{"compound": "Hf2TaFe", "space_group": "P4/mmm", "method": "r2SCAN meta-GGA", "ħω_p (intraband, unscreened) [eV]": 4.81, "minimum principal-axis bare plasma energy ħω_p,min [eV]": 3.62, "position of the lowest plasmon resonance [eV]": 18.99, "−ε_1/ε_2 at 633 nm": 0.17, "solar-weighted absorptance of an optically thick sample [%]": 40, "daylight transmittance of a 10 nm film [%]": 26}
{"compound": "CaCo2Ni3", "space_group": "Cmmm", "method": "PBEsol+DMFT at 600 K with a fixed double counting, paramagnetic", "PM-state E_gap (DMFT) [eV]": 0.0, "DMFT mass enhancement 1/Z": 2.32, "DMFT Sommerfeld coefficient per mole of formula units [mJ/(mol K²)]": 90.9, "largest instantaneous local magnetic moment along one axis from DMFT [μ_B]": 1.61, "largest dynamically screened local magnetic moment along a single axis in the paramagnetic phase (DMFT) [μ_B]": 0.95}
{"compound": "monoclinic cesium rubidium plutonium bromide CsRbPuBr₆", "space_group": "Cc", "method": "r²SCAN+U", "Rb quadrupolar coupling constant C_Q (absolute value) [MHz]": 1.49, "Rb NQR frequency ν_NQR (highest line) [MHz]": 0.790}
{"compound": "tetragonal cesium thallium fluoride Cs₄TlF₅", "space_group": "I4", "method": "r2SCAN meta-GGA", "electron effective mass m_n* (density of states) [mₑ]": 3.7, "effective density of states at the conduction band edge at 300 K [cm⁻³]": 1.8e+20, "splitting between the lowest and second-lowest conduction bands [eV]": 0.27, "hole effective mass m_p* [mₑ]": 3.2, "hole DOS mass m_dh [mₑ]": 7.0, "effective density of states in the valence band at 300 K [cm⁻³]": 4.6e+20}
{"compound": "monoclinic As2 N1 S1 Sr6", "space_group": "P2₁/c", "method": "r²SCAN+rVV10", "number of electrons in occupied 3p states per S atom": 5.4, "S 3p-band center vs. E_F (occupied states) [eV]": -4.18}
{"compound": "rhombohedral Ba1 Cs1 N3 O6", "space_group": "R3", "method": "DFT (PBEsol)", "min. optical phonon freq. at Γ (imag. as negative) [cm^-1]": 37.07, "mean electronic dielectric constant ε_∞": 2.499, "directionally averaged long-wavelength refractive index": 1.581, "birefringence Δn (n_e − n_o)": 0.023}
{"compound": "hexagonal gadolinium manganese gallium sulfide Gd₃MnGaS₇", "space_group": "P6₃", "system": "at 300 K", "method": "r2SCAN meta-GGA", "κ_L along a [W/(m K)]": 1.5, "κ_L,b [W/(m K)]": 1.5, "κ_L along c [W/(m K)]": 2.3}
{"compound": "hexagonal Mg₂CoAl₃ intermetallic", "space_group": "P6₃/mmc", "method": "DFT (PBEsol)", "C33 [GPa]": 184.3, "C44 [GPa]": 57.70, "Hill-averaged Poisson ratio": 0.253, "polycrystalline longitudinal sound velocity [km s⁻¹]": 6.981, "polycrystalline shear wave velocity [km s⁻¹]": 4.017, "Debye temperature Θ_D from the average sound velocity [K]": 527.4}
{"compound": "Y3IrS2", "space_group": "I4/mmm", "method": "r2SCAN meta-GGA", "free-carrier plasma frequency [eV]": 4.10, "rms electron group velocity at E_F [×10⁵ m/s]": 4.76, "ρλ [×10⁻¹⁶ Ω m²]": 15.4, "plasma frequency along the direction where it is lowest [eV]": 2.94, "maximum plasma frequency [eV]": 4.57, "ρ_0λ along the best axis [×10⁻¹⁶ Ω m²]": 12.7}
{"compound": "monoclinic lanthanum lead oxide La₅Pb₂O₁₂", "space_group": "C2/m", "method": "EV93", "N(E) within ~0.4 eV of E_F [states/eV per atom]": 1.014}
{"compound": "orthorhombic lanthanum iron sulfide LaFeS₃", "space_group": "Pnma", "method": "DFT (PBEsol)", "D_calc [g cm⁻³]": 5.192, "average nearest-neighbor distance [angstrom]": 2.434, "lattice constant a [angstrom]": 6.787, "b-axis length [angstrom]": 9.108, "c lattice constant [angstrom]": 6.021, "mean distance d_avg of the 2 nearest atoms from the S site [angstrom]": 2.345}
{"compound": "alpha-Bi₅O₇I", "method": "r²SCAN shifted to the HSE06 gap + spin-orbit coupling", "n_∞": 2.38, "ε_inf": 5.68, "index of refraction n for 589 nm light": 2.52, "long-wavelength refractive-index anisotropy": 0.050, "optical anisotropy Δn (589 nm)": 0.071, "Abbe no.": 13}
{"compound": "Ba2CaTeO6", "space_group": "Fm-3m", "system": "Ca on Te's site", "method": "r²SCAN with HSE06 band edges", "zero-phonon line for electron capture in charge state -3 [eV]": 2.55, "E_rel (e⁻ capture at q = -3) [eV]": 0.77, "mean phonon energy of the q → q − 1 electron-capture transition with q = -3 [meV]": 46, "lower bound to the Huang-Rhys S factor for electron capture at a centre in charge state -3": 16.6, "classical CC-diagram barrier to nonradiative electron trapping by a defect of charge -3 [eV]": 1.02, "emission peak energy for radiative electron capture in charge state -3 [eV]": 1.78}
{"compound": "Sc4CoAu3", "space_group": "P4/mmm", "method": "r2SCAN meta-GGA", "ħω_p (intraband, unscreened) [eV]": 5.09, "minimum principal-axis bare plasma energy ħω_p,min [eV]": 4.02, "position of the lowest plasmon resonance [eV]": 12.37, "−ε_1/ε_2 at 633 nm": 0.09, "solar-weighted absorptance of an optically thick sample [%]": 44, "daylight transmittance of a 10 nm film [%]": 47}
{"compound": "tetragonal silver mercury gallium selenide AgHg₂GaSe₄", "space_group": "I4̄2m", "method": "r²SCAN+rVV10", "relative change in cell parameter a (%) for a relative volume change of 1%": 0.29, "percent change in lattice parameter c per 1% change in volume": 0.43}
{"compound": "triclinic At4 Ge1 O12", "space_group": "P1̄", "system": "Cl_O, site 2i at 0.16 0.24 0.88", "method": "HSE06 hybrid DFT", "(+1/-1) thermodynamic transition level above the valence band edge [eV]": 2.22, "(+1/-1) thermodynamic transition level below the conduction band edge [eV]": 1.08}
{"compound": "cubic HfNbCr₄ intermetallic", "space_group": "F4̄3m", "method": "r2SCAN meta-GGA", "cell volume per atom [Å³/atom]": 14.2}
{"compound": "triclinic ordered VBr₂.₅Cl₀.₅", "space_group": "P1", "method": "r²SCAN+U+rVV10", "Cl-site V_zz [×10²¹ V/m²]": -9.28, "EFG asymmetry parameter η at the Cl site": 0.19, "Cl quadrupolar coupling constant C_Q (absolute value) [MHz]": 18.3, "Cl NQR frequency ν_NQR (highest line) [MHz]": 9.22}
{"compound": "CrAl intermetallic", "system": "film, in (110) orientation,, about 11 Å thick", "method": "DFT-LDA", "remark": "doubtful", "work function φ [eV]": 4.15}
{"compound": "hexagonal rubidium arsenide Rb₃As", "space_group": "P6₃/mmc", "system": "free carriers (electrons)", "method": "HSE06 + spin-orbit coupling", "thermopower S with 1e+18 carriers/cm³ at 300 K [uV/K]": -254, "thermopower S with 1e+19 carriers/cm³ at 300 K [uV/K]": -96, "thermopower S with 1e+20 carriers/cm³ at 300 K [uV/K]": -29}
{"compound": "monoclinic potassium rhodium iridium selenide K₃Rh₂IrSe₆", "space_group": "C2/m", "method": "r2SCAN meta-GGA", "valence-band separation E_v1 − E_v2 [eV]": 0.15}
{"compound": "chalcopyrite AgGaSe₂", "method": "HSE06 hybrid DFT", "strong-absorption onset (α = 10 μm⁻¹) [eV]": 2.971, "reflectivity R(λ = 589 nm) [%]": 22.36, "index of refraction n for 589 nm light": 2.775, "index of refraction n for 193 nm light": 2.257, "k (193 nm)": 1.488, "lab value": "refractive index 2.8 (chalcopyrite)"}
{"compound": "Na3MoF6", "space_group": "P21/c", "method": "r²SCAN+U", "opposite-spin valence band edge below the VBM [eV]": 3.18, "width of the fully spin-polarized energy window above the CBM [eV]": 0.28}
{"compound": "trigonal Mg1 O6 Sn1 Te1", "space_group": "P3̄1c", "method": "r2SCAN meta-GGA", "rms atomic displacement of magnesium per Cartesian direction at 0 K [angstrom]": 0.055, "rms atomic displacement of tin per Cartesian direction at 0 K [angstrom]": 0.032, "rms atomic displacement of tellurium per Cartesian direction at 0 K [angstrom]": 0.028, "rms atomic displacement of oxygen per Cartesian direction at 0 K [angstrom]": 0.052}